| formula | space group | method | result |
|---|---|---|---|
| rhombohedral Ga3Cm(BO3)4 | R32 | r2SCAN meta-GGA | energy above the convex hull 6 meV atom⁻¹; cohesive energy 6.12 eV per atom; crystallographic density D_x 5.88 g/cm^3; total magnetization 7 μB per formula unit; ΔE_f with SOC -2.555 eV per atom |
| LaAgSbF | P4/nmm | r2SCAN meta-GGA | energy above the convex hull 54 meV atom⁻¹; cohesive energy 4.55 eV per atom; crystallographic density D_x 7.50 g/cm^3; ΔE_f with SOC -1.989 eV per atom |
| orthorhombic HPOF2 | Pbca | r2SCAN+rVV10 | energy above the convex hull 26 meV atom⁻¹; cohesive energy 4.11 eV per atom; crystallographic density D_x 2.22 g/cm^3 |
| monoclinic Tl2PbNb2O7 | C2/m | r2SCAN+rVV10 | energy above the convex hull 1 meV atom⁻¹; cohesive energy 5.63 eV per atom; crystallographic density D_x 8.44 g/cm^3; ΔE_f with SOC -2.126 eV per atom |
| rhombohedral Cs2Cu3IrF12 | R-3m | r2SCAN+U | energy above the convex hull 2 meV atom⁻¹; crystallographic density D_x 5.00 g/cm^3; ΔE_f with SOC -2.182 eV per atom |
| triclinic C9H12Cl2NO4P | P-1 | r2SCAN+rVV10 | energy above the convex hull 189 meV atom⁻¹; cohesive energy 4.63 eV per atom; crystallographic density D_x 1.67 g/cm^3 |
| SrNbF6 | C2 | r2SCAN meta-GGA | energy above the convex hull 66 meV atom⁻¹; cohesive energy 5.30 eV per atom; crystallographic density D_x 3.58 g/cm^3 |
| cubic YIrZn4 | F-43m | r2SCAN meta-GGA | energy above the convex hull 0.0 meV atom⁻¹; cohesive energy 3.34 eV per atom; crystallographic density D_x 9.84 g/cm^3; ΔE_f with SOC -0.481 eV per atom |
| triclinic C20H18N2O6 | P-1 | r2SCAN+rVV10 | energy above the convex hull 222 meV atom⁻¹; cohesive energy 5.11 eV per atom; crystallographic density D_x 1.56 g/cm^3 |
| K2InCl3 | Pmmn | r2SCAN+rVV10 | energy above the convex hull 48 meV atom⁻¹; cohesive energy 3.24 eV per atom; crystallographic density D_x 2.73 g/cm^3 |
| triclinic C15H11NO2 | P-1 | r2SCAN+rVV10 | energy above the convex hull 185 meV atom⁻¹; cohesive energy 5.37 eV per atom; crystallographic density D_x 1.45 g/cm^3 |
| triclinic C4H8Li2N8O10 | P-1 | r2SCAN+rVV10 | energy above the convex hull 493 meV atom⁻¹; cohesive energy 4.26 eV per atom; crystallographic density D_x 1.95 g/cm^3 |
| monoclinic C6H8O3 | P21/c | r2SCAN+rVV10 | energy above the convex hull 150 meV atom⁻¹; cohesive energy 4.78 eV per atom; crystallographic density D_x 1.54 g/cm^3 |
| monoclinic YScNi2Bi2 | Pm | r2SCAN meta-GGA | energy above the convex hull 11 meV atom⁻¹; cohesive energy 4.39 eV per atom; crystallographic density D_x 8.74 g/cm^3; ΔE_f with SOC -0.677 eV per atom |
| C18H22N2O6 | C2 | r2SCAN+rVV10 | energy above the convex hull 208 meV atom⁻¹; cohesive energy 4.80 eV per atom; crystallographic density D_x 1.39 g/cm^3 |
| trigonal KPuVCl6 | P-31c | r2SCAN+U | energy above the convex hull 29 meV atom⁻¹; crystallographic density D_x 3.33 g/cm^3 |
| trigonal KMnPuCl6 | P-31c | r2SCAN+U+rVV10 | energy above the convex hull 46 meV atom⁻¹; crystallographic density D_x 3.45 g/cm^3; ΔE_f with SOC -2.088 eV per atom |
| K2LaPuSe4 | P2/m | r2SCAN+rVV10 | energy above the convex hull 2 meV atom⁻¹; cohesive energy 4.54 eV per atom; crystallographic density D_x 5.21 g/cm^3; ΔE_f with SOC -1.953 eV per atom |
| LiMnNp2O8 | Cmmm | r2SCAN meta-GGA | energy above the convex hull 82 meV atom⁻¹; cohesive energy 5.72 eV per atom; crystallographic density D_x 7.63 g/cm^3; ΔE_f with SOC -2.738 eV per atom |
| Bi3(Se2O5)(SeO3)3F | P21 | r2SCAN meta-GGA | energy above the convex hull 0.0 meV atom⁻¹; cohesive energy 3.72 eV per atom; crystallographic density D_x 5.59 g/cm^3; ΔE_f with SOC -1.031 eV per atom |
| trigonal MnSnTeO6 | P-31c | r2SCAN+U | energy above the convex hull 49 meV atom⁻¹; crystallographic density D_x 5.98 g/cm^3; ΔE_f with SOC -1.634 eV per atom |
| monoclinic Mg2V(PO4)(P2O7) | P21/c | r2SCAN+U | energy above the convex hull 75 meV atom⁻¹; crystallographic density D_x 3.12 g/cm^3 |
| monoclinic Ge2ON2 | Cc | r2SCAN meta-GGA | energy above the convex hull 36 meV atom⁻¹; cohesive energy 4.66 eV per atom; crystallographic density D_x 4.74 g/cm^3 |
| orthorhombic Rb2PdSe2 | Immm | r2SCAN+rVV10 | energy above the convex hull 0.0 meV atom⁻¹; cohesive energy 3.35 eV per atom; crystallographic density D_x 5.02 g/cm^3 |